Bi3SbTe6 [P21/m], Te vacancy, site 2e at 0.75 0.25 0.22, in the growth that favours it most by r2SCAN+rVV10 with HSE06 band edges (remark: further charges may be stable) → defect formation energy of the +2 charge state for E_F at the valence band edge -0.22 eV, defect formation energy of the +1 charge state for E_F at the valence band edge 0.70 eV, defect formation energy of the 0 charge state for E_F at the valence band edge 1.06 eV
monoclinic HfO2, manganese at an interstitial site, in the growth that favours it most by r2SCAN with HSE06 band edges (remark: further charges may be stable) → defect formation energy of the +4 charge state for E_F at the valence band edge -6.91 eV, defect formation energy of the +3 charge state for E_F at the valence band edge -6.43 eV, defect formation energy of the +2 charge state for E_F at the valence band edge -4.28 eV, defect formation energy of the +1 charge state for E_F at the valence band edge -0.36 eV, defect formation energy of the 0 charge state for E_F at the valence band edge 4.35 eV, defect formation energy of the -1 charge state for E_F at the valence band edge 8.97 eV
Cs2O9P2U [Pmmn], interstitial cesium, in the growth that favours it most by r2SCAN with HSE06 band edges (remark: further charges may be stable) → defect formation energy of the +1 charge state for E_F at the valence band edge -1.29 eV, defect formation energy of the 0 charge state for E_F at the valence band edge 1.73 eV, defect formation energy of the -1 charge state for E_F at the valence band edge 6.62 eV
RhSb2 [P21/c], C on Sb's site, site 4e at 0.16 0.14 0.83, in the growth that favours it most by r2SCAN with HSE06 band edges → defect formation energy of the +1 charge state for E_F at the valence band edge 4.05 eV, defect formation energy of the 0 charge state for E_F at the valence band edge 4.16 eV, defect formation energy of the -1 charge state for E_F at the valence band edge 4.64 eV
α-quartz GeO2, arsenic substituting for germanium, in the growth that favours it most by r2SCAN with HSE06 band edges → defect formation energy of the +1 charge state for E_F at the valence band edge -3.03 eV, defect formation energy of the 0 charge state for E_F at the valence band edge 1.44 eV, defect formation energy of the -1 charge state for E_F at the valence band edge 5.28 eV
chalcopyrite AgGaSe2, interstitial gallium, in the growth that favours it most by r2SCAN+rVV10 with HSE06 band edges (remark: further charges may be stable) → defect formation energy of the +1 charge state for E_F at the valence band edge 1.66 eV, defect formation energy of the 0 charge state for E_F at the valence band edge 3.08 eV
wurtzite SeZn, selenium vacancy, in the growth that favours it most by r2SCAN with HSE06 band edges → defect formation energy of the +2 charge state for E_F at the valence band edge -0.42 eV, defect formation energy of the 0 charge state for E_F at the valence band edge 2.24 eV
BBiO3 [P2_1/c], tin substituting for bismuth, in the growth that favours it most by r2SCAN with HSE06 band edges → defect formation energy of the 0 charge state for E_F at the valence band edge 1.89 eV, defect formation energy of the -1 charge state for E_F at the valence band edge 3.77 eV
Sr2ZnMoO6 [I4/m], Mn on Zn's site, in the growth that favours it most by r2SCAN with HSE06 band edges → defect formation energy of the +5 charge state for E_F at the valence band edge -8.46 eV, defect formation energy of the +4 charge state for E_F at the valence band edge -7.76 eV, defect formation energy of the +3 charge state for E_F at the valence band edge -6.90 eV, defect formation energy of the +2 charge state for E_F at the valence band edge -5.88 eV, defect formation energy of the +1 charge state for E_F at the valence band edge -3.01 eV
O24P6SrZr4 [R-3], hydrogen at an interstitial site, in the growth that favours it most by r2SCAN with HSE06 band edges → defect formation energy of the +1 charge state for E_F at the valence band edge -2.23 eV, defect formation energy of the 0 charge state for E_F at the valence band edge 3.12 eV, defect formation energy of the -1 charge state for E_F at the valence band edge 7.03 eV
LiNbO3-type O3SnZn, tin vacancy, in the growth that favours it most by r2SCAN with HSE06 band edges → defect formation energy of the +1 charge state for E_F at the valence band edge 5.62 eV, defect formation energy of the 0 charge state for E_F at the valence band edge 7.25 eV, defect formation energy of the -1 charge state for E_F at the valence band edge 9.55 eV, defect formation energy of the -3 charge state for E_F at the valence band edge 13.37 eV, defect formation energy of the -4 charge state for E_F at the valence band edge 15.82 eV
wurtz-kesterite Li2Se4SnZn, tin vacancy, in the growth that favours it most by r2SCAN with HSE06 band edges → defect formation energy of the +2 charge state for E_F at the valence band edge 0.19 eV, defect formation energy of the +1 charge state for E_F at the valence band edge 0.88 eV, defect formation energy of the 0 charge state for E_F at the valence band edge 2.15 eV, defect formation energy of the -1 charge state for E_F at the valence band edge 4.37 eV, defect formation energy of the -2 charge state for E_F at the valence band edge 6.12 eV, defect formation energy of the -3 charge state for E_F at the valence band edge 8.19 eV
ordered Mg0.5Cd0.5Te [Cm], cadmium-on-magnesium antisite, site 2a at 0.25 0 0.75, in the growth that favours it most by r2SCAN+rVV10 with HSE06 band edges → defect formation energy of the 0 charge state for E_F at the valence band edge -0.01 eV
kesterite BeCu2Se4Sn, lithium substituting for beryllium, in the growth that favours it most by r2SCAN with HSE06 band edges → defect formation energy of the 0 charge state for E_F at the valence band edge 0.80 eV, defect formation energy of the -1 charge state for E_F at the valence band edge 0.89 eV
Mg2ZnN2 [I4/mmm], N vacancy, in equilibrium with the phases into which the crystal would decompose by r2SCAN with HSE06 band edges (remark: further charges may be stable) → defect formation energy of the +3 charge state for E_F at the valence band edge -0.50 eV, defect formation energy of the +2 charge state for E_F at the valence band edge -0.55 eV, defect formation energy of the +1 charge state for E_F at the valence band edge -0.12 eV, defect formation energy of the 0 charge state for E_F at the valence band edge 1.17 eV
Ba4Bi2O [I4mm], interstitial O, in the growth that favours it most by r2SCAN+rVV10 with HSE06 band edges (remark: further charges may be stable) → defect formation energy of the 0 charge state for E_F at the valence band edge 1.98 eV
ZnTa2O6 (zinc tantalum oxide) [P4_2/mnm], aluminum substituting for zinc, in the growth that favours it most by r2SCAN with HSE06 band edges → defect formation energy of the +1 charge state for E_F at the valence band edge -3.08 eV, defect formation energy of the -1 charge state for E_F at the valence band edge 5.12 eV
MgCd2ZnSe4 [I-4], Ni on Mg's site, in the growth that favours it most by r2SCAN+rVV10 with HSE06 band edges → defect formation energy of the +2 charge state for E_F at the valence band edge 0.80 eV, defect formation energy of the +1 charge state for E_F at the valence band edge 0.11 eV, defect formation energy of the 0 charge state for E_F at the valence band edge 0.54 eV, defect formation energy of the -1 charge state for E_F at the valence band edge 2.57 eV, defect formation energy of the -2 charge state for E_F at the valence band edge 5.79 eV
RbAuSe [Cmcm], Br on Se's site, in the growth that favours it most by r2SCAN+rVV10 with HSE06 band edges → defect formation energy of the +1 charge state for E_F at the valence band edge 1.27 eV, defect formation energy of the -1 charge state for E_F at the valence band edge 3.66 eV
Ca5SeS4 [C2/m], Cl on S's site, site 4i at 0.4 0 0.1, in the growth that favours it most by r2SCAN with HSE06 band edges → defect formation energy of the +1 charge state for E_F at the valence band edge -2.97 eV, defect formation energy of the 0 charge state for E_F at the valence band edge 0.22 eV
SrCuScSe3 (strontium copper scandium selenide) [P2_1/m], magnesium substituting for scandium, in the growth that favours it most by r2SCAN with HSE06 band edges (remark: further charges may be stable) → defect formation energy of the -1 charge state for E_F at the valence band edge 0.62 eV
Sr2In2O5 (strontium indium oxide) [C2/m], chlorine substituting for oxygen, site 2a at 0 0 0, in the growth that favours it most by r2SCAN with HSE06 band edges (remark: further charges may be stable) → defect formation energy of the 0 charge state for E_F at the valence band edge 2.67 eV
ordered Hg0.5Cd0.5S [Pna2_1], fluorine substituting for sulfur, site 4a at 0.08 0.62 0.63, in the growth that favours it most by r2SCAN+rVV10 with HSE06 band edges (remark: further charges may be stable) → defect formation energy of the +1 charge state for E_F at the valence band edge -0.14 eV, defect formation energy of the -1 charge state for E_F at the valence band edge 2.40 eV
P2Se6Sn2 [P2_1/c], oxygen substituting for selenium, site 4e at 0.1 0.19 0.94, in the growth that favours it most by r2SCAN+rVV10 with HSE06 band edges → defect formation energy of the 0 charge state for E_F at the valence band edge 0.53 eV, defect formation energy of the -1 charge state for E_F at the valence band edge 2.43 eV, defect formation energy of the -2 charge state for E_F at the valence band edge 3.37 eV
ordered CuInTe0.5S1.5 [C2], tellurium-on-sulfur antisite, site 4c at 0.25 0.73 0.73, in the growth that favours it most by r2SCAN with HSE06 band edges → defect formation energy of the 0 charge state for E_F at the valence band edge 0.13 eV
Li3NaO4Si [I4_1/a], lithium-on-silicon antisite, in the growth that favours it most by r2SCAN with HSE06 band edges → defect formation energy of the +2 charge state for E_F at the valence band edge 1.06 eV, defect formation energy of the +1 charge state for E_F at the valence band edge 1.91 eV, defect formation energy of the 0 charge state for E_F at the valence band edge 3.49 eV, defect formation energy of the -1 charge state for E_F at the valence band edge 5.78 eV, defect formation energy of the -2 charge state for E_F at the valence band edge 8.20 eV, defect formation energy of the -3 charge state for E_F at the valence band edge 12.71 eV
cassiterite (O2Sn), cerium substituting for tin, in the growth that favours it most by r2SCAN with HSE06 band edges → defect formation energy of the 0 charge state for E_F at the valence band edge 1.42 eV
ordered Mg0.5Zn0.5S [Pmc2_1], lithium substituting for magnesium, in the growth that favours it most by r2SCAN with HSE06 band edges → defect formation energy of the +1 charge state for E_F at the valence band edge 1.02 eV, defect formation energy of the 0 charge state for E_F at the valence band edge 1.15 eV, defect formation energy of the -1 charge state for E_F at the valence band edge 1.95 eV
AlO3Y perovskite, interstitial aluminum, in the growth that favours it most by r2SCAN with HSE06 band edges (remark: further charges may be stable) → defect formation energy of the +3 charge state for E_F at the valence band edge -6.00 eV, defect formation energy of the +2 charge state for E_F at the valence band edge -1.30 eV, defect formation energy of the +1 charge state for E_F at the valence band edge 3.59 eV
6H-perovskite Ba3MgO9Sb2, magnesium vacancy, in the growth that favours it most by r2SCAN with HSE06 band edges → defect formation energy of the +4 charge state for E_F at the valence band edge 2.64 eV, defect formation energy of the +2 charge state for E_F at the valence band edge 2.85 eV, defect formation energy of the -1 charge state for E_F at the valence band edge 5.07 eV, defect formation energy of the -2 charge state for E_F at the valence band edge 6.19 eV
YP5 (yttrium phosphide) [P2_1/m], carbon substituting for phosphorus, site 4f at 0.38 0.59 0.05, in the growth that favours it most by r2SCAN with HSE06 band edges → defect formation energy of the +3 charge state for E_F at the valence band edge 2.82 eV, defect formation energy of the +2 charge state for E_F at the valence band edge 2.60 eV, defect formation energy of the +1 charge state for E_F at the valence band edge 2.06 eV, defect formation energy of the 0 charge state for E_F at the valence band edge 2.27 eV, defect formation energy of the -1 charge state for E_F at the valence band edge 2.66 eV
2H-Se2W, platinum substituting for tungsten, in the growth that favours it most by r2SCAN+rVV10 with HSE06 band edges → defect formation energy of the -4 charge state for E_F at the valence band edge 8.95 eV